DFT results

compound	space group	method	result
SnCSi₂₂	Amm2, orthorhombic	DFT (r2SCAN)	cell volume V 940.0 Å³; number of formula units Z 2
Cs₃TaSe₂Po₂	Fmm2, orthorhombic	r2SCAN+rVV10	cell volume V (32 atoms) 1444 Å³
H3PO2	P21212	DFT-PBE	cell volume V (Z = 2) 148.4 Å³; volume per atom 12.37 Å³
Ba₂SrIrO₆	Fm3̄m, cubic	SevenNet-l3i5 (machine-learned potential)	cell volume V 652.5 Å³; number of formula units Z 4
Ag2Hg3I8	P-42m	r2SCAN+D4	cell volume V (13 atoms) 529.1 Å³
La₄CuTi₂O₁₁	Amm2, orthorhombic	hybrid DFT (HSE06)	cell volume V (36 atoms) 529.9 Å³
Li₂PbSiO₄	Pmmm, orthorhombic	PBE+D3(BJ)	cell volume V (8 atoms) 84.32 Å³
CaCuO₂	P4/mmm, tetragonal	r2SCAN+U	cell volume V 46.72 Å³; number of formula units Z 1
Ba₈Cd₃Cu₃Zn₂	P1, triclinic	DFT-PBEsol	cell volume V (Z = 1) 545.8 Å³
RhCu₂Al₄	Cmmm, orthorhombic	PET-OMat-S (machine-learned potential)	cell volume V 203.7 Å³; number of formula units Z 2
VNb₄	C2/m, monoclinic	DFT-PBEsol	cell volume V (10 atoms) 166.5 Å³; volume per atom 16.65 Å³
ZnCdHg6S4Te2Se2	Cm	DFT-PBEsol	cell volume V 882.3 Å³; number of formula units Z 2; volume per atom 27.57 Å³